crystal; symmetry; theory; result
Ba₄Fe₂PtO₁₀; #64; r2SCAN+U; "mean Ba Bader volume 22.8 Å3; mean Fe Bader volume 7.0 Å3; mean Pt Bader volume 11.9 Å3; mean O Bader volume 13.2 Å3"
CsRbSnTe3; P-1; r2SCAN+rVV10; "mean Cs Bader volume 41.0 Å3; mean Rb Bader volume 31.4 Å3; mean Sn Bader volume 26.0 Å3; mean Te Bader volume 56.3 Å3"
FrBi2F7; Cmmm; r²SCAN; "mean Fr Bader volume 41.1 Å3; mean Bi Bader volume 16.9 Å3; mean F Bader volume 17.0 Å3"
K₃SiPo₃; #12; r2SCAN+rVV10; "mean K Bader volume 24.2 Å3; mean Si Bader volume 19.5 Å3; mean Po Bader volume 59.8 Å3"
Hf8Bi; I4/mmm; r²SCAN; "mean Hf Bader volume 21.4 Å3; mean Bi Bader volume 31.7 Å3"
MoSb₂; #36; r²SCAN; "mean Mo Bader volume 17.5 Å3; mean Sb Bader volume 24.0 Å3"
Sr2Pt4InGe3; P-4m2; r²SCAN; "mean Sr Bader volume 17.9 Å3; mean Pt Bader volume 24.9 Å3; mean In Bader volume 18.4 Å3; mean Ge Bader volume 17.0 Å3"
KTlIn₂Te₄; #97; r2SCAN+rVV10; "mean K Bader volume 20.7 Å3; mean Tl Bader volume 30.8 Å3; mean In Bader volume 22.4 Å3; mean Te Bader volume 42.1 Å3"
La₄CuN; #59; r²SCAN; "mean La Bader volume 32.5 Å3; mean Cu Bader volume 32.2 Å3; mean N Bader volume 15.9 Å3"
CaY2Sn9; P4/mmm; r²SCAN; "mean Ca Bader volume 14.3 Å3; mean Y Bader volume 17.2 Å3; mean Sn Bader volume 29.4 Å3"
Zr₂W₃Si₄; #62; r²SCAN; "mean Zr Bader volume 13.6 Å3; mean W Bader volume 16.6 Å3; mean Si Bader volume 15.8 Å3"
Fe₂NiPt₄Cu; #99; r²SCAN; "mean Fe Bader volume 9.9 Å3; mean Ni Bader volume 9.9 Å3; mean Pt Bader volume 17.2 Å3; mean Cu Bader volume 10.3 Å3"